With r2SCAN+rVV10, we obtain for CuSb$_{3}$ [No. 166] a net magnetization of 0.00 Bohr magnetons per atom.

With HSE, we obtain for ZnAuNi$_{2}$ [No. 123] (remark: doubtful: the cell isn't fully relaxed) a net magnetization of 0.25 Bohr magnetons per atom.

With r2SCAN+U+rVV10, we obtain for RbCoIrCl6 [C2] a net magnetization of 0.33 Bohr magnetons per atom.

With r2SCAN+rVV10, we obtain for U$_{3}$AgCs$_{2}$Se$_{8}$ [No. 8] a net magnetization of 0.08 Bohr magnetons per atom.